DFT results

- NaSmSe2 (space group R-3m), Tb on Na's site, in the growth that favours it most: r2SCAN+rVV10 with HSE06 band edges (remark: further charges may be stable) formation energy for EF in the middle of the band gap -1.44 eV